We ran r²SCAN+rVV10 on Cu2GeTe3 (copper germanium telluride) (space group Imm2) and found that its K0 is 59 GPa.